Simulation summary

Within G₀W₀@HSE06 (with r2SCAN's spin-orbit coupling added), LuAl$_3$C$_3$ [#194] (start: HSE06) is found to have a least direct gap by G0W0 from HSE06 with spin-orbit coupling of 2.24 eV and an excess of the least direct gap over the band gap by G0W0 from HSE06 with spin-orbit coupling of 1.24 eV.